Calculated properties

Compound  Space group  Theory  Electron correlation contribution to the cohesive energy [eV per atom]
LiSiBO4  I-4  derived from AFQMC on cohesion (with the RPA's size correction)  1.77